[r2SCAN meta-GGA] KV5Se8 (potassium vanadium selenide) [Cm]: bulk modulus B_0 = 55 GPa